Computed values

Compound	Symmetry	System	Method	Softest optical mode frequency at q = 0 (negative if unstable) [cm^-1]
Nb5 Ni1	Cmmm	(001)-plane biaxial strain: +2%, cell clamped out of plane	MACE-MPA-0 (machine-learned potential)	79.68